{"formula": "Al₉Ca₂Ni₄Si₅", "sg": "P3̄m1, trigonal", "xc": "DFT-r2SCAN", "volume of the unit cell (20 atoms) [Å³]": 339.8}
{"formula": "Cl₆CsKTe", "sg": "F4̄3m, cubic", "xc": "PET-OMAD-S+D3(BJ) (machine-learned potential)", "unit cell volume [Å³]": 1001, "number of formula units Z": 4}
{"formula": "Sb₃Sr", "sg": "C2/m, monoclinic", "xc": "SevenNet-l3i5 (machine-learned potential)", "unit cell volume (16 atoms) [Å³]": 549.3, "volume per atom [Å³]": 34.33}
{"formula": "CdI2-type titanium dichloride", "xc": "DFT-PBE", "unit cell volume (Z = 1) [Å³]": 73.35}
{"formula": "CuF₁₂V₂", "sg": "P1̄, triclinic", "xc": "r2SCAN+U+rVV10", "conventional cell volume [Å³]": 178.0, "number of atoms in the cell": 15}
{"formula": "CMoTi", "sg": "I4₁md, tetragonal", "xc": "DFT-PBE", "cell volume V [Å³]": 155.8, "number of formula units Z": 4}
{"formula": "CaCu5-type Co₅Y", "xc": "PET-OMat-S (machine-learned potential)", "unit-cell volume [Å³]": 82.23, "number of atoms in the cell": 6}
{"formula": "B₂Mg₃N₄", "sg": "P2/c, monoclinic", "xc": "DFT-HSE06", "volume of the unit cell [Å³]": 523.8, "number of formula units Z": 4, "volume per atom [Å³]": 14.55}
{"formula": "BrCl₄CsTl₄", "sg": "P3̄m1, trigonal", "xc": "DFT-r2SCAN", "unit cell volume [Å³]": 357.1, "number of formula units Z": 1, "volume per atom [Å³]": 35.71}
{"formula": "CoRh", "sg": "P6̄m2, hexagonal", "xc": "DFT-PBEsol", "conventional cell volume (2 atoms) [Å³]": 24.54}
{"formula": "GaN₂Sc", "sg": "R3̄m, rhombohedral", "xc": "DFT-PBE", "unit-cell volume (hexagonal axes) [Å³]": 127.8, "number of atoms in the cell": 12, "volume per atom [Å³]": 10.65}
{"formula": "AuGaSe₄Si", "sg": "I4̄, tetragonal", "xc": "DFT-PBEsol", "unit cell volume (Z = 2) [Å³]": 338.2}
{"formula": "lithium hexafluoroplumbate", "sg": "R3, rhombohedral", "xc": "PBEsol+D3", "volume of the unit cell (hexagonal axes) [Å³]": 332.4, "number of formula units Z": 3}
{"formula": "silver chloride", "sg": "P6₃/mmc, hexagonal", "xc": "DFT-PBE", "volume of the conventional unit cell (4 atoms) [Å³]": 106.0}
{"formula": "Ag₇EuIn₇Se₄Te₁₂Zn", "sg": "P1, triclinic", "xc": "r2SCANh", "cell volume (Z = 1) [Å³]": 1038, "volume per atom [Å³]": 32.44}
{"formula": "CuZn", "sg": "R3̄m, rhombohedral", "xc": "revPBE", "cell volume V (hexagonal axes, Z = 3) [Å³]": 80.41}
{"formula": "NiCuSb2", "sg": "P-3m1", "xc": "DFT-r2SCAN", "cell volume V (4 atoms) [Å³]": 73.04}
{"formula": "2H-tungsten diselenide", "xc": "DFT-r2SCAN", "conventional cell volume [Å³]": 130.6, "number of formula units Z": 2}
{"formula": "AlNiPt", "sg": "P3̄m1, trigonal", "xc": "DFT-r2SCAN", "unit-cell volume (Z = 2) [Å³]": 78.60}
{"formula": "Nb3Ge2", "sg": "P4/mbm", "xc": "DFT-r2SCAN", "cell volume [Å³]": 167.3, "number of atoms in the cell": 10, "volume per atom [Å³]": 16.73}
{"formula": "Pb2GeS4", "sg": "P21/m", "xc": "DFT-r2SCAN", "unit cell volume (14 atoms) [Å³]": 355.8}
{"formula": "Fe₃O₃S₂Sr₂", "sg": "Pbam, orthorhombic", "xc": "DFT-r2SCAN", "unit-cell volume (20 atoms) [Å³]": 297.4, "volume per atom [Å³]": 14.87}
{"formula": "terbium disulfide", "sg": "P4/nmm, tetragonal", "xc": "DFT-r2SCAN", "cell volume [Å³]": 119.3, "number of atoms in the cell": 6}
{"formula": "B₂BeO₄", "sg": "I4̄2d, tetragonal", "xc": "DFT-r2SCAN", "unit cell volume (28 atoms) [Å³]": 184.0}
{"formula": "FrGaO2", "sg": "I-42d", "xc": "DFT-r2SCAN", "cell volume [Å³]": 296.3, "number of formula units Z": 4, "volume per atom [Å³]": 18.52}
{"formula": "Ge₃S₃Se₂Te", "sg": "P3m1, trigonal", "xc": "DFT (LDA)", "volume of the unit cell (9 atoms) [Å³]": 188.6}
{"formula": "CGe₂Si₇", "sg": "R3m, rhombohedral", "xc": "optB86b-vdW", "unit cell volume (hexagonal axes, Z = 3) [Å³]": 568.5}
{"formula": "RuSTe", "sg": "Cm", "xc": "DFT-PBEsol", "unit cell volume (18 atoms) [Å³]": 354.7}
{"formula": "Cd₅S₃Se₂", "sg": "R3m, rhombohedral", "xc": "PET-MAD-S 1.6 (machine-learned potential)", "unit cell volume (hexagonal axes, 30 atoms) [Å³]": 800.3}
{"formula": "Li₂TaTi", "sg": "Pmm2, orthorhombic", "xc": "SevenNet-l3i5 (machine-learned potential)", "unit cell volume (4 atoms) [Å³]": 69.32}
{"formula": "Ba₂SeTe", "sg": "P4/mmm, tetragonal", "xc": "r2SCAN0", "volume of the conventional unit cell [Å³]": 160.9, "number of formula units Z": 1}
{"formula": "Sc₃Sn", "sg": "Pm3̄m, cubic", "xc": "PET-MAD-S 1.6 (machine-learned potential)", "conventional cell volume [Å³]": 91.27, "number of atoms in the cell": 4, "volume per atom [Å³]": 22.82}